Formula & Space group & Functional & Remark & Result \\
\hline
Al$_{4}$AsIn$_{4}$N$_{2}$P$_{5}$ & Imm2 & GFN1-xTB (tight binding) & - & conventional cell volume (32 atoms) 680.0 Å³; volume per atom 21.25 Å³ \\
La3Pt5Al6 & Pmmn & DFT-r2SCAN & - & unit cell volume (Z = 2) 541.8 Å³ \\
AlInN$_{2}$ & R3m & PET-OMat-S (machine-learned potential) & - & unit cell volume (hexagonal axes) 159.0 Å³; number of atoms in the cell 12; volume per atom 13.25 Å³ \\
AgAl$_{6}$ & R-3 & PET-MAD-S 1.6 (machine-learned potential) & - & volume of the unit cell (hexagonal axes) 336.9 Å³; number of atoms in the cell 21 \\
Hf$_{2}$LaNaO$_{6}$ & R3 & DFT-r2SCAN & - & volume of the conventional unit cell (hexagonal axes) 399.1 Å³; number of atoms in the cell 30 \\
MoNi$_{3}$ & Pm-3m & DFT-PBEsol & - & unit-cell volume (4 atoms) 46.40 Å³; volume per atom 11.60 Å³ \\
Al$_{4}$InPSb$_{4}$ & R3m & DFT-PBEsol & - & unit cell volume (hexagonal axes) 849.3 Å³; number of formula units Z 3 \\
Cs$_{2}$NiO$_{4}$ & Immm & r2SCAN+U & - & conventional cell volume (14 atoms) 327.9 Å³ \\
chalcopyrite ZnSiAs2 & I-42d & r2SCAN+rVV10 & - & unit cell volume 339.7 Å³; number of formula units Z 4 \\
CsF$_{6}$MgU & Imma & r2SCAN+U & - & unit cell volume 619.9 Å³; number of atoms in the cell 36; volume per atom 17.22 Å³ \\
Se$_{5}$Te$_{3}$Ti$_{4}$ & P3m1 & r2SCAN+rVV10 & - & volume of the conventional unit cell 291.9 Å³; number of formula units Z 1 \\
Au3Si & Cmmm & BEEF-vdW & doubtful: it relaxed to a cell whose proportions differ from the given one's by over 8% & conventional cell volume (8 atoms) 144.3 Å³; volume per atom 18.04 Å³ \\
AcBrS & Pca2$_{1}$ & r2SCAN+rVV10 & - & volume of the conventional unit cell (Z = 4) 386.3 Å³; volume per atom 32.19 Å³ \\
Ge$_{3}$Si$_{2}$Sr$_{3}$Zn & P-62m & PBEsol+D3(BJ) & - & unit cell volume 194.9 Å³; number of atoms in the cell 9 \\
Cl$_{6}$KMgP & P312 & DFT-PBEsol & - & conventional cell volume (9 atoms) 241.9 Å³ \\
CoIrPAs & Pmm2 & MACE-MPA-0 (machine-learned potential) & - & volume of the conventional unit cell 117.0 Å³; number of atoms in the cell 8; volume per atom 14.63 Å³ \\
AlAuSTe & Cc & r2SCAN+rVV10 & - & unit-cell volume (Z = 4) 401.9 Å³ \\
AlGa$_{2}$InSb$_{4}$ & Cm & SevenNet-l3i5+D3(BJ) (machine-learned potential) & - & cell volume 478.6 Å³; number of formula units Z 2; volume per atom 29.91 Å³ \\
F$_{6}$NaRbZr & Cmcm & DFT-r2SCAN & - & unit cell volume (36 atoms) 608.8 Å³; volume per atom 16.91 Å³ \\
S$_{2}$Sr & I4/mcm & DFT-r2SCAN & - & cell volume V (Z = 4) 288.4 Å³ \\
C15 HfV2 & Fd-3m & PET-OMat-S (machine-learned potential) & - & unit-cell volume (Z = 8) 390.6 Å³; volume per atom 16.28 Å³ \\
BiCu$_{3}$Se$_{4}$ & I-42m & r2SCAN+rVV10 & - & volume of the conventional unit cell (16 atoms) 368.0 Å³ \\
Mo$_{2}$NbTi & C2/m & PET-OMat-S (machine-learned potential) & - & volume of the conventional unit cell 131.7 Å³; number of formula units Z 2 \\
Cd2TcBr8 & C2/m & r2SCAN+rVV10 & - & cell volume (Z = 2) 653.8 Å³ \\